We ran r2SCAN+U on tetragonal CuFe2InSe4 in I-42m (remark: without LO-TO splitting) and found that its highest zone-center phonon frequency is 225 cm⁻¹. We ran r2SCAN meta-GGA on orthorhombic CaMgInSn in Pmmm and found that its unscreened plasma energy of free electrons is 6.26 eV, its least unscreened plasma energy over polarisations is 5.67 eV, its lowest plasmon is 11.90 eV, its plasmonic quality −ε1/ε2 at 633 nm is 1.0, its sunlight absorbed by an opaque piece is 27 % and its daylight through a 10 nm film is 26 %. We ran vdW-DF-cx on hexagonal Pt5In in P-62m (+1.6% (0001) biaxial strain) and found that its volume is 16.1 Å³ per atom. When tetragonal LaCo9Ga4 in I4/mcm is calculated with r2SCAN meta-GGA, the field gradient Vzz (La) is -4.02 ×10²¹ V/m², the field gradient's asymmetry (La) is 0.00, the quadrupole coupling size (La) is 20.0 MHz, the highest NQR line (La) is 4.29 MHz, the field gradient Vzz (Ga) is -4.92 ×10²¹ V/m² and the field gradient's asymmetry (Ga) is 0.35. We ran r2SCAN meta-GGA on LiMgPd2In2 in P-3m1 and found that its permittivity at 633 nm (ε1) is -7.4 and its permittivity at 633 nm (ε2) is 8.0. We ran r2SCAN meta-GGA on Ca2UH8 in Immm and found that its formation energy is -0.55 eV per atom. When rhombohedral CrZr6I12 in R-3 is calculated with r2SCAN+rVV10, the volume is 34.0 Å³ per atom. When mobile holes (h⁺) in orthorhombic BaSrMgAsP in Cmc21 is calculated with r2SCAN + spin-orbit coupling, the Seebeck coefficient at 900 K (doping 1e+18 per cm³) is 675 μV/K, the Seebeck coefficient at 900 K (doping 1e+19 per cm³) is 480 μV/K, the Seebeck coefficient at 900 K (doping 1e+20 per cm³) is 290 μV/K and the Seebeck coefficient at 900 K (doping 1e+21 per cm³) is 126 μV/K. When orthorhombic ordered In0.5Ga0.5S in Pmn21 ([010] axis strained uniaxially by -2.4%) is calculated with HSE06 hybrid DFT, the calculated band gap is 2.85 eV. When Cs2RbAuC4N4 in Cc is calculated with DFT (PBEsol), the mean electronic relative permittivity is 2.703 and the long-wavelength refractive index (mean over directions) is 1.644. When orthorhombic FeInO3 in Pnma is calculated with r2SCAN+U, the distance to the next valence band of its spin is 0.00 eV. We ran HSE06 hybrid DFT on Bi5Cu2O12 in C2/m and found that its calculated band gap is 0.00 eV. When northupite (Na3Mg(CO3)2Cl) is calculated with HSE06 hybrid DFT, the calculated least direct gap is 6.05 eV and the calculated band gap with spin-orbit coupling is 6.05 eV. When trigonal ordered InSe0.5S0.5 in P3m1 is calculated with r2SCAN+rVV10 shifted to the HSE06 gap, the refractive index at long wavelengths is 2.62, the electronic permittivity is 6.85, the refractive index at 589 nm is 3.30, the birefringence at long wavelengths is 0.096, the birefringence at 589 nm is 0.018 and the onset of direct absorption at 1 per μm is 2.11 eV. When tetragonal Cs2TaOF5 in I4mm is calculated with r2SCAN meta-GGA (remark: doubtful), the hole mass (harmonic mean over directions) is 3.885 m_e. When YCuGe3 in P2/m is calculated with r2SCAN meta-GGA, the width of hyperbolic range is 0.00 eV and the mean interband ε2 from 800 to 2500 nm is 41. When trigonal NiVTe in P-3m1 is calculated with r2SCAN + spin-orbit coupling, the magnetic anisotropy constant is 0.14 MJ/m³ and the magnetic anisotropy energy is 0.048 meV per magnetic atom. When orthorhombic Mg5AgZn2 in Fmmm is calculated with r2SCAN meta-GGA, the density of states within about 0.4 eV of the Fermi level is 0.300 states/eV per atom. We ran r2SCAN meta-GGA on monoclinic Li3NbO4 in P2/c and found that its highest phonon frequency is 830 cm-1, its highest longitudinal phonon frequency at gamma is 830 cm-1, its mean phonon frequency is 377 cm-1, its Debye temperature of the mean phonon frequency is 723 K, its widest phonon gap is 0 cm-1 and its zero point energy is 70.1 meV/atom. We ran r2SCAN meta-GGA on orthorhombic Ba3B2N4 in P212121 and found that its mean electron effective mass is 1.20 electron masses. When orthorhombic Zr3CTe in Cmcm is calculated with r2SCAN meta-GGA, the states at the Fermi level per eV per atom of its element (Zr 4d) is 0.40, the states at the Fermi level per eV per atom of its element (C 2p) is 0.063, the states at the Fermi level per eV per atom of its element (Te 5s) is 0.009 and the states at the Fermi level per eV per atom of its element (Te 5p) is 0.058. We ran rVV10 on orthorhombic AgHS in Aem2 and found that its calculated smallest direct gap is 2.171 eV. When conduction electrons in monoclinic C4H5AgN2 in P21/c is calculated with HSE06 + spin-orbit coupling, the Seebeck coefficient at 600 K (doping 1e+18 per cm³) is -734 μV/K, the Seebeck coefficient at 600 K (doping 1e+19 per cm³) is -535 μV/K, the Seebeck coefficient at 600 K (doping 1e+20 per cm³) is -337 μV/K and the Seebeck coefficient at 600 K (doping 1e+21 per cm³) is -141 μV/K. When Er3Cu3Sb4 in I-43d is calculated with r2SCAN meta-GGA, the rms displacement along one axis at 298 K (Er) is 0.089 Å, the rms displacement along one axis at 298 K (Cu) is 0.086 Å and the rms displacement along one axis at 298 K (Sb) is 0.076 Å.